DFT results

crystal	symmetry	method	film's extinction coefficient k at 365 nm	film's refractive index n at 365 nm
Ga₄ZnAs₄S	R3m	r²SCAN with the gap of HSE06, with independent particles	1.43	3.67
CuBiSe₂	Pnma	r²SCAN with the gap of HSE06, with independent particles	2.14	3.00